Computed values

ordered InOI0.75Br0.25 in Cm; HSE06+D3(BJ); electron effective mass m* 0.21 mₑ
Ag5CaSc4 in P4/mmm; r²SCAN; average net Bader charge per Ca atom 1.32 e; average net Bader charge per Sc atom 1.55 e; average net Bader charge per Ag atom -1.50 e
LuNb2ScSi2 in P4mm; r²SCAN; density of states N(E) averaged over approximately EF ± 0.4 eV 0.725 states/eV per atom
face-centered cubic rhodium, Te at infinite dilution; r²SCAN (remark: it replaces Rh); solution energy referenced to the solute's elemental chemical potential 0.31 eV; ΔH_soln (at solute saturation) 1.10 eV; ΔV on adding the solute 6.1 Å³ per solute atom; strongest impurity–vacancy binding energy (vacancy on a neighbouring site) 0.47 eV